{"compound": "Cs4Cd5PdS8", "space_group": "#5", "method": "DFT-HSE06", "theoretical energy band gap [eV]": 2.4}